crystal  space group  theory  result
Pt₂Ni₃  C2/m  PBE  cell volume V (10 atoms) 129.7 Å³
SrTiO₃  P4mm  LDA  cell volume V 57.73 Å³; number of formula units Z 1; volume per atom 11.55 Å³
CrBi3As  P21  r2SCAN+rVV10  unit cell volume (Z = 16) 2246 Å³; volume per atom 28.07 Å³
La3RhS2  I4/mmm  HSEsol+SOC  volume of the conventional unit cell 300.7 Å³; number of atoms in the cell 12
CsNaLi₂Sn₂S₄  Cm  PBEsol  unit-cell volume 530.9 Å³; number of formula units Z 2
Sn₂Si₃C₅  R3m  MACE-MPA-0 (machine-learned potential)  unit cell volume (hexagonal axes) 404.7 Å³; number of formula units Z 3; volume per atom 13.49 Å³
ordered AlP₀.₂Sb₀.₈  R3m  PBEsol  unit cell volume (hexagonal axes) 819.3 Å³; number of atoms in the cell 30
AlN  P4₂/mnm  PET-OMat-S (machine-learned potential)  volume of the conventional unit cell (8 atoms) 88.59 Å³
B₇NAs₆  R3  r²SCAN  cell volume V (hexagonal axes, Z = 3) 518.4 Å³
CsP₂  P2₁/m  r²SCAN  unit cell volume (Z = 2) 225.7 Å³
Co2TiIn  Fm-3m  r²SCAN  unit cell volume 224.6 Å³; number of formula units Z 4; volume per atom 14.04 Å³
Ba₄NiAu  C2/c  r²SCAN  conventional cell volume 973.9 Å³; number of formula units Z 4
MgYPd₂  Fm-3m  PBEsol  volume of the unit cell 295.2 Å³; number of atoms in the cell 16; volume per atom 18.45 Å³
BaYAlO₄  I4mm  SCAN+rVV10  conventional cell volume (14 atoms) 183.4 Å³
Al₃GaS₄Te₂  Cm  r²SCAN  volume of the unit cell 515.8 Å³; number of formula units Z 2; volume per atom 25.79 Å³
HfGeO₄  Pmn2₁  PBEsol  volume of the unit cell (12 atoms) 130.6 Å³